Simulation summary

compound	symmetry	theory	result
trigonal ordered In₀.₅Al₀.₅P	P3m1, No. 156	GFN1-xTB (tight binding)	cell volume V 95.24 Å³; number of atoms in the cell 4
tetragonal AgLa₂Sc	P4mm, No. 99	r²SCAN	unit cell volume 115.4 Å³; number of formula units Z 1
rhombohedral Al₃AsGaP₃	R3m, No. 160	DFT-LDA	unit cell volume (hexagonal axes) 494.2 Å³; number of formula units Z 3
tetragonal BrFYb	P4/nmm, No. 129	r2SCAN+D4	unit cell volume 119.3 Å³; number of atoms in the cell 6
monoclinic BiLaNa₂Se₄	P2/m, No. 10	r²SCAN	volume of the unit cell 221.2 Å³; number of formula units Z 1
trigonal In₃ScSe₆	P3m1, No. 156	r2SCAN+rVV10	volume of the conventional unit cell 269.0 Å³; number of atoms in the cell 10
orthorhombic Al₂Fe₃Si₄	Cmcm, No. 63	r2SCANh	cell volume 432.4 Å³; number of atoms in the cell 36
orthorhombic Ge₂HfO₈Si	Pmmm, No. 47	GGA-PBEsol	unit cell volume 119.2 Å³; number of formula units Z 1